Simulation summary

CuC4N10H10Cl2 (space group P-1, triclinic); r²SCAN+rVV10; E_above_hull 254 meV atom⁻¹; cohesive energy Ec 4.15 eV per atom; calculated density 2.07 g/cm³